Computed values

1. RaPa$_{2}$S$_{5}$ in I4/mcm: r²SCAN+rVV10 energy above the convex hull 0.0 meV/atom, E$_{coh}$ per atom 5.94 eV/atom, DOS at the Fermi level 0.21 per eV per atom, band value of the electronic specific heat coefficient 3.92 mJ/(mol K²), crystal density 7.10 g cm⁻³, DFT+SOC formation energy -2.104 eV/atom
2. ZrPtZn2 in F-43m: DFT-r2SCAN energy above the convex hull 50 meV/atom, E$_{coh}$ per atom 4.23 eV/atom, DOS at the Fermi level 0.39 per eV per atom, band value of the electronic specific heat coefficient 3.68 mJ/(mol K²), crystal density 10.72 g cm⁻³, DFT+SOC formation energy -0.648 eV/atom